Simulation summary

compound & symmetry & functional & result \\
\hline
RuCoSi4 & R-3m & DFT (PBE) & unit cell volume (hexagonal axes) 252.9 Å³; number of atoms in the cell 18 \\
PbCu$_{2}$GeS$_{4}$ & #121 & DFT (r2SCAN) & unit cell volume (Z = 2) 335.5 Å³ \\
Li$_{6}$NBr$_{3}$ & #225 & r2SCAN+D4 & unit cell volume (40 atoms) 710.4 Å³; volume per atom 17.76 Å³ \\
Nb6PtPb & Pm-3 & DFT (r2SCAN) & unit cell volume 145.4 Å³; number of atoms in the cell 8; volume per atom 18.18 Å³ \\
Cd$_{2}$SSe & #24 & Stillinger-Weber (force field) & unit cell volume 839.3 Å³; number of formula units Z 8 \\
AgGaO2 & P3m1 & WC & unit cell volume (4 atoms) 53.72 Å³ \\
Hf2IrNi3 & R-3m & SOGGA11 & unit cell volume (hexagonal axes, 18 atoms) 272.2 Å³ \\
V$_{2}$GaSn & #123 & DFT (r2SCAN) & unit cell volume (Z = 1) 67.20 Å³ \\
TaWN$_{2}$ & #156 & SevenNet-0 (machine-learned potential) & unit cell volume (16 atoms) 169.1 Å³ \\
GeGaSbS & #156 & r2SCAN+D3(BJ) & unit cell volume (4 atoms) 103.1 Å³; volume per atom 25.78 Å³ \\
AuGeTe & #29 & r2SCAN+rVV10 & unit cell volume (Z = 4) 278.0 Å³ \\
ZrMoN$_{2}$ & #164 & DFT (PBEsol) & unit cell volume (4 atoms) 43.19 Å³; volume per atom 10.80 Å³ \\
half-Heusler LiZnN & - & r2SCAN+D3(BJ) & unit cell volume 113.6 Å³; number of formula units Z 4 \\
Au$_{2}$CuPd$_{2}$Sn & #160 & hybrid DFT (HSE06) & unit cell volume (hexagonal axes) 314.1 Å³; number of formula units Z 3; volume per atom 17.45 Å³ \\
Li2HfTiRhIrGeSi & R3m & DFT (r2SCAN) & unit cell volume (hexagonal axes) 338.6 Å³; number of formula units Z 3 \\
In2Au2O3Te3 & C2 & DFT (PBEsol) & unit cell volume 426.8 Å³; number of formula units Z 2 \\
NaCd$_{2}$InSe$_{2}$S$_{2}$ & #42 & DFT (r2SCAN) & unit cell volume (32 atoms) 886.5 Å³; volume per atom 27.70 Å³ \\
chalcopyrite CuGaTe$_{2}$ & - & r2SCAN+rVV10 & unit cell volume 431.2 Å³; number of atoms in the cell 16 \\
In$_{3}$As$_{2}$Sb & #119 & DFT (PBEsol) & unit cell volume (Z = 2) 360.8 Å³ \\
TaNbRu$_{4}$Ni$_{2}$ & #139 & DFT (PBEsol) & unit cell volume 216.1 Å³; number of formula units Z 2 \\
TiC & #187 & GFN1-xTB (tight binding) & unit cell volume 21.07 Å³; number of atoms in the cell 2 \\
PbHgS$_{2}$ & #12 & MACE-MPA-0 (machine-learned potential) & unit cell volume 386.9 Å³; number of formula units Z 4 \\
MoPt$_{2}$Se$_{2}$S$_{3}$Te & #1 & r2SCAN+rVV10 & unit cell volume 196.7 Å³; number of formula units Z 1; volume per atom 21.86 Å³ \\
MgIn$_{3}$Ga$_{2}$O$_{8}$ & #44 & r2SCAN+D4 & unit cell volume 341.5 Å³; number of formula units Z 2; volume per atom 12.20 Å³ \\
Y$_{2}$Sc$_{4}$InN$_{7}$ & #107 & MACE-MPA-0+D3(BJ) (machine-learned potential) & unit cell volume (28 atoms) 348.9 Å³ \\
In2Ga2Al2SbAs5 & P1 & DFT (r2SCAN) & unit cell volume 306.5 Å³; number of formula units Z 1 \\
chalcopyrite-type ZnSnP$_{2}$ & - & PET-OMAD-S (machine-learned potential) & unit cell volume (16 atoms) 356.4 Å³; volume per atom 22.28 Å³ \\
RbScO$_{2}$ & #194 & DFT-LDA & unit cell volume 110.4 Å³; number of atoms in the cell 8 \\
Li2Au2SnSb & P-4m2 & DFT (PBEsol) & unit cell volume 124.6 Å³; number of formula units Z 1 \\
CsHfF5 & Amm2 & DFT (r2SCAN) & unit cell volume (14 atoms) 253.0 Å³; volume per atom 18.07 Å³ \\
Mg4CdTe5 & I-4 & r2SCAN+rVV10 & unit cell volume 672.2 Å³; number of formula units Z 2 \\
WCr4Al & F-43m & DFT (r2SCAN) & unit cell volume (Z = 4) 303.5 Å³ \\